First-principles data

Calculations on Y2CuPd in Fm-3m with GGA-PBEsol yield a unit-cell volume of 327.6 Å³ and a number of atoms in the cell of 16.
With r2SCAN+rVV10, we obtain for monoclinic Tl2GeCl4F2 in C2/m, monoclinic a unit-cell volume of 400.0 Å³ and a number of formula units Z of 2.
Calculations on trigonal RbGeO6I in P312, trigonal with SevenNet-0 (machine-learned potential) yield a unit-cell volume of 146.5 Å³ and a number of formula units Z of 1.
With PET-OMat-S+D3(BJ) (machine-learned potential), we obtain for tetragonal CaBa4Se5 in I4/mmm, tetragonal a unit-cell volume of 683.8 Å³ and a number of formula units Z of 2.
Calculations on Cs2Sn2Cl3Br3 in P4mm with GGA-PBEsol yield a unit-cell volume of 363.2 Å³ and a number of atoms in the cell of 10.
Calculations on orthorhombic SnCd2O4 with optB86b-vdW yield a unit-cell volume (14 atoms) of 179.9 Å³ and a volume per atom of 12.85 Å³.
With HSE, we obtain for orthorhombic SnSrBaO4 in Cmc2_1, orthorhombic a unit-cell volume (28 atoms) of 437.6 Å³.
Calculations on Ba2Ti2Fe2As4O in I4/mmm with r²SCAN yield a unit-cell volume (Z = 2) of 456.3 Å³ and a volume per atom of 20.74 Å³.
With GGA-PBEsol, we obtain for tetragonal Ag5ZrMg4 in P4/mmm, tetragonal a unit-cell volume (10 atoms) of 179.4 Å³.
Calculations on hexagonal TaSe2 in P6_3/mmc, hexagonal with vdW-DF-C09 yield a unit-cell volume of 131.0 Å³ and a number of formula units Z of 2.
Calculations on trigonal AlCuNi in P3m1, trigonal with r²SCAN yield a unit-cell volume of 36.29 Å³, a number of formula units Z of 1 and a volume per atom of 12.10 Å³.
With vdW-DF3-opt2, we obtain for Sr2Pb4(OH)2S5 in C2 a unit-cell volume (Z = 2) of 645.9 Å³.
With r2SCAN+U, we obtain for hexagonal FeKO3 in P6_3/mmc, hexagonal a unit-cell volume (10 atoms) of 139.4 Å³ and a volume per atom of 13.94 Å³.
Calculations on monoclinic SnSi3S8 in C2, monoclinic with revPBE+D3(BJ) (remark: doubtful: it relaxed to a cell whose proportions differ from the given one's by over 8%) yield a unit-cell volume of 519.8 Å³ and a number of formula units Z of 2.
With DFT-LDA, we obtain for Sn2Ge5S7 in C2/m a unit-cell volume (Z = 2) of 563.8 Å³.
Calculations on ZrSeS in P2/m with r2SCAN+rVV10 yield a unit-cell volume of 146.1 Å³ and a number of atoms in the cell of 6.
With HSE, we obtain for K3Si3N5 in P-1 a unit-cell volume of 301.0 Å³ and a number of formula units Z of 2.
With GGA-PBEsol, we obtain for Sn3GeO8 in C222 a unit-cell volume of 309.5 Å³ and a number of atoms in the cell of 24.
Calculations on orthorhombic IrSiP in Pmn2_1, orthorhombic with r²SCAN yield a unit-cell volume of 91.08 Å³ and a number of formula units Z of 2.
With GGA-PBEsol, we obtain for monoclinic MnTiSi2 in P2_1, monoclinic a unit-cell volume of 102.9 Å³ and a number of atoms in the cell of 8.
Calculations on anti-NiAs-type NbN with BEEF-vdW yield a unit-cell volume of 43.10 Å³, a number of atoms in the cell of 4 and a volume per atom of 10.78 Å³.
Calculations on AlMoN2 in P-3m1 with DFT-LDA yield a unit-cell volume of 35.86 Å³ and a number of formula units Z of 1.
Calculations on orthorhombic Pd5La in Cmmm, orthorhombic with r²SCAN yield a unit-cell volume (12 atoms) of 208.4 Å³.
With SCAN, we obtain for rhombohedral KO3I a unit-cell volume (hexagonal axes, 15 atoms) of 258.0 Å³.